Calculated properties

r2SCAN+rVV10 gives monoclinic La₄BiTeSe₂ (space group #10) a band centre from the Fermi level (filled shells, Se 4p) of -4.47 eV.
PBEsol predicts that monoclinic ZrTaC (space group #12) has a lowest optical phonon at the zone centre (negative if imaginary) of 130.5 cm⁻¹.
r2SCAN gives monoclinic Hf₂Cr₃Co (space group #12) a resistivity times mean free path along worst axis of 20.2 ×10⁻¹⁶ Ω m² and a spin polarisation of current of 46 %.
r2SCAN gives monoclinic Rb₂(O₂)F₂ (space group #14) a quadrupole coupling size (O) of 8.97 MHz, a highest NQR line (O) of 2.69 MHz, a field gradient Vzz (F) of 0.50 ×10²¹ V/m² and a field gradient's asymmetry (F) of 0.24.
GW (G0W0@r2SCAN) gives trigonal K₃Sr₇V₃O₁₂(SO₄)₃F₂ (space group #143) (start: r²SCAN) a calculated band gap of 7.2 eV.
r2SCAN gives ZrNi4Rh (space group F-43m) a states at the Fermi level of 0.89 per eV per atom.
r2SCAN gives monoclinic Sc₄NSe₂S (space group #10) a mean Bader charge (Sc) of 1.63 e, a mean Bader charge (N) of -2.08 e, a mean Bader charge (Se) of -1.41 e and a mean Bader charge (S) of -1.65 e.
r2SCAN predicts that tetragonal Ag₂Cu₂TiS₄ (space group #121) has an electron effective mass of 1.90 electron masses.
HISS predicts that Au2CuIn (space group P4/mmm) has a density of states within about 0.2 eV of the Fermi level of 0.216 states/eV per atom and a mean Fermi velocity of 14.36 10⁵ m/s.
r2SCAN predicts that Tl2Cu3PdF12 (space group C2) has a hole mass (along c) of 2.0 m_e.
r2SCAN+rVV10 gives monoclinic Tl₂BaCeSe₄ (space group #10) an electron effective mass of 12.00 electron masses.
r2SCAN+rVV10 gives orthorhombic C₅H₄ClN₃O₂ (space group #62) an electrons per atom (filled shells, C 2p) of 2.5, a band centre from the valence band top (filled shells, C 2p) of -5.12 eV, an electrons per atom (filled shells, H 1s) of 0.6, a band centre from the valence band top (filled shells, H 1s) of -6.55 eV, an electrons per atom (filled shells, O 2p) of 4.4 and a band centre from the valence band top (filled shells, O 2p) of -3.32 eV.
HSE06 gives F on the Se site in monoclinic ordered AgInSe₀.₅S₁.₅ (space group #5) a transition level above valence band (+1/0) of 1.33 eV and a transition level below conduction band (+1/0) of 0.02 eV.
HSE06 gives the complex formed by substitutional P and substitutional Ge in cubic C (space group #227) (remark: at or just beyond a band edge in HSE06) a transition level above valence band (0/-1) of 5.34 eV and a transition level below conduction band (0/-1) of -0.03 eV.
r2SCAN+rVV10 gives CsLa3CCl6 (space group C2/m) an electron density of states mass of 1.8 m_e, an effective density of conduction states at 300 K of 6.2e+19 per cm³, a distance to the next conduction band of 0.09 eV, a hole mass of 0.34 m_e, a hole density of states mass of 1.1 m_e and an effective density of valence states at 300 K of 2.8e+19 per cm³.
MS0 predicts that monoclinic Fr₂CsI₃Cl₆ (space group #12) has a volume of 38 Å³ per atom.
MVS gives YPt7 (space group Fm-3m) a calculated band gap of 0.0 eV.
r2SCAN gives MnAl2Si (space group P21/c) a volume of 15 Å³ per atom.
r2SCAN+rVV10 gives trigonal PtAu₂Bi₆ (space group #162) a states at the Fermi level per eV per atom of its element (Pt 5d) of 0.27, a states at the Fermi level per eV per atom of its element (Au 5d) of 0.10, a states at the Fermi level per eV per atom of its element (Bi 6s) of 0.040 and a states at the Fermi level per eV per atom of its element (Bi 6p) of 0.50.
r2SCAN+rVV10 with HSE06 band edges gives Cl on the Se site in 2H epsilon-GaSe (2g site at (0, 0, 0.35), under growth conditions most favorable to the defect) a formation energy with Fermi level in mid gap of 1.21 eV.
r2SCAN with HSE06 band edges predicts that the O vacancy in tetragonal BaSr₂GaO₄F (space group #140) (at the defect's most favorable μ limit) (remark: further charges may be stable) has a formation energy with Fermi level in mid gap of 1.02 eV.
r2SCAN gives Mn2FeGeN (space group P4/mmm) a colour CIELAB (L*) of 77, a colour CIELAB (a*) of 1, a colour CIELAB (b*) of 3 and a colour CIELAB (C*) of 3.
r2SCAN predicts that orthorhombic Nb₃V₂Rh (space group #65) has a formation energy of -0.2 eV per atom.
r2SCAN gives tetragonal Fe₃Co₅ (space group #123) an interband ε2 (0.5 eV) of 18, an interband ε2 (0.75 eV) of 14, an interband ε2 (1 eV) of 14, an interband ε2 (1.25 eV) of 10, an interband ε2 (1.5 eV) of 13 and an interband ε2 (2 eV) of 16.